Simulation summary

formula  symmetry  functional  remark  result
potassium uranate  #139  r2SCAN  -  net magnetic moment 0.00 μB per formula unit
B1 Be1 H1 O3  #1  r²SCAN0  -  magnetic moment 0.00 μB per formula unit
Mn3CrO6  Ia-3  r2SCAN  -  magnetic moment 0.00 μB/formula unit
rock-salt MnTe  Fm-3m  LAK  not the ground state  net magnetic moment per formula unit 5.0 μB
Fe2 In3 S8 Sc1  #166  PBEsol  another spin order may be lower  net magnetic moment 8.00 μB per formula unit
titanium(III) oxide  #15  r²SCAN+U  the magnetic order is undecided  total spin moment 0.00 μB/formula unit
A15 Nb3Ge  Pm-3n  OFR2  -  net moment per formula unit 0.00 μB
Ca5 Mn2 Sb6  #55  PBE  another spin order may be lower  net moment 8.00 μB per formula unit